{"formula": "Cd2ZnTe2Se", "sg": "Cmc21", "xc": "r2SCAN+rVV10", "vibrational free energy (50 K) [meV/atom]": 20, "vibrational free energy (100 K) [meV/atom]": 13, "vibrational free energy (200 K) [meV/atom]": -16, "vibrational free energy (298 K) [meV/atom]": -56, "vibrational free energy (600 K) [meV/atom]": -223, "vibrational free energy (1000 K) [meV/atom]": -504}
{"formula": "CaRh5Sb2", "sg": "Immm", "xc": "r2SCAN", "colour CIELAB (L*)": 82, "colour CIELAB (a*)": -1, "colour CIELAB (b*)": 5, "colour CIELAB (C*)": 5}
{"formula": "TiTa2CN2", "sg": "P-3m1, no. 164", "xc": "HSE06", "lowest optical phonon at the zone centre (negative if imaginary) [cm⁻¹]": 119.8}
{"formula": "MgZnAl4S8", "sg": "F-43m", "case": "temperature: 300", "xc": "Boltzmann equation in r2SCAN", "mean lattice thermal conductivity in r2SCAN at 300 K [W/(m K)]": 9.7, "lattice thermal conductivity in its worst direction at 300 K by the Boltzmann equation in r2SCAN [W/(m K)]": 9.73, "ratio of the best direction's lattice thermal conductivity to the worst's at 300 K by the Boltzmann equation in r2SCAN": 1.00, "mean width of the phonons, as a share of their frequency, at 300 K by the Boltzmann equation in r2SCAN [%]": 1.46, "share of the lattice thermal conductivity that is tunnelling between modes at 300 K by the Boltzmann equation in r2SCAN [%]": 5.58}
{"formula": "CuGe2As3", "sg": "Cc, no. 9", "xc": "r2SCAN+rVV10", "volume [Å³ per atom]": 22}
{"formula": "Na2CO3", "sg": "C2/m", "case": "(001) surface, ending in half a plane of Na over 2 O", "xc": "r2SCAN", "surface energy [J/m²]": 0.4}
{"formula": "AgCu2AsTe4", "sg": "I-42m, no. 121", "case": "(105) surface plane", "xc": "r2SCAN+rVV10", "surface energy [J/m²]": 0.5}
{"formula": "ZrSe3 (zirconium triselenide)", "sg": "P21/m, no. 11", "case": "(10-1) surface plane, terminated by Se over 2 Se, from the bulk band edges", "xc": "HSE06", "surface electron affinity [eV]": 4.5}